CsPSSe2 in Immm / MS1 / unit-cell volume 734.6 Å³ / number of atoms in the cell 20
Pd7Al in #2 / GFN1-xTB (tight binding) / unit-cell volume (Z = 1) 123.6 Å³
rhombohedral Ba2BiTaO6 / r²SCAN / unit-cell volume (hexagonal axes, Z = 3) 474.3 Å³
PdNiSi4 in #166 / PET-OMat-S (machine-learned potential) (remark: doubtful: it relaxed to a cell whose proportions differ from the given one's by over 8%) / unit-cell volume (hexagonal axes, Z = 3) 267.1 Å³
ZrTaRu2 in #225 / HSE06 / unit-cell volume 260.2 Å³ / number of formula units Z 4
AgSO4 in #82 / r²SCAN / unit-cell volume (Z = 2) 161.8 Å³
Zr2TcAl in P4/mmm / r²SCAN / unit-cell volume (4 atoms) 74.04 Å³ / volume per atom 18.51 Å³
Pr2HgO2 in #139 / r²SCAN / unit-cell volume (10 atoms) 215.5 Å³ / volume per atom 21.55 Å³
Sn in #10 / r²SCAN / unit-cell volume 295.0 Å³ / number of atoms in the cell 8 / volume per atom 36.88 Å³
SrPb5S6 in C2/m / r²SCAN / unit-cell volume (Z = 2) 644.8 Å³ / volume per atom 26.87 Å³
ZnPdF4 in #82 / r²SCAN / unit-cell volume 160.0 Å³ / number of formula units Z 2
LiZr2Rh2CuSn2 in #160 / r2SCAN+rVV10 / unit-cell volume (hexagonal axes) 397.9 Å³ / number of formula units Z 3 / volume per atom 16.58 Å³
Zr2TiBi in #63 / r²SCAN (remark: doubtful: it relaxed to a cell whose proportions differ from the given one's by over 8%) / unit-cell volume 366.5 Å³ / number of atoms in the cell 16 / volume per atom 22.91 Å³
Sn2Ge4Te5S in Pm / MACE-MPA-0 (machine-learned potential) / unit-cell volume 367.7 Å³ / number of atoms in the cell 12
tetragonal Sr8Fe8O23 / r²SCAN / unit-cell volume (Z = 2) 907.9 Å³
CaSbO2Cl in #11 / r2SCAN+rVV10 / unit-cell volume 187.1 Å³ / number of atoms in the cell 10
Ba2LaAg6 in #191 / MACE-MPA-0 (machine-learned potential) / unit-cell volume 257.1 Å³ / number of atoms in the cell 9
ZrGe2O6 in Pbcn / LDA / unit-cell volume 348.1 Å³ / number of atoms in the cell 36
half-Heusler MnCoTe / SevenNet-l3i5 (machine-learned potential) / unit-cell volume 201.7 Å³ / number of formula units Z 4
AgCuTl2Cl6 in #139 / r²SCAN / unit-cell volume 493.2 Å³ / number of formula units Z 2
BaAu2Al3 in #63 / r²SCAN / unit-cell volume 515.5 Å³ / number of formula units Z 4 / volume per atom 21.48 Å³
Rb2K2ZnBi2 in #166 / HSE06 / unit-cell volume (hexagonal axes) 1009 Å³ / number of atoms in the cell 21
Bi2RuAlO6 in #123 / PBEsol / unit-cell volume 113.8 Å³ / number of formula units Z 1
Mn9Al in R-3m / r²SCAN / unit-cell volume (hexagonal axes, Z = 3) 443.4 Å³ / volume per atom 14.78 Å³
Ag3Cd3Sn2 in #25 / PBEsol / unit-cell volume (8 atoms) 165.3 Å³ / volume per atom 20.66 Å³
theta-Ni2Si in P63/mmc / PBEsol / unit-cell volume 63.78 Å³ / number of formula units Z 2
LuInOSe2 in P4/nmm / HSE06 / unit-cell volume 207.1 Å³ / number of atoms in the cell 10 / volume per atom 20.71 Å³
ordered Ba0.25Ca0.75Se in #164 / r²SCAN / unit-cell volume 231.2 Å³ / number of atoms in the cell 8 / volume per atom 28.90 Å³
cubic BaTiO3 in #221 / PBEsol / unit-cell volume 62.67 Å³ / number of formula units Z 1
Fr2MoAgBr6 in #225 / PBEsol / unit-cell volume (Z = 4) 1252 Å³ / volume per atom 31.31 Å³
hexagonal Na3Sb in #194 / PET-MAD-S 1.6 (machine-learned potential) / unit-cell volume (8 atoms) 232.3 Å³
MgNiF6 in R-3m / r2SCAN+U+rVV10 / unit-cell volume (hexagonal axes, 24 atoms) 322.6 Å³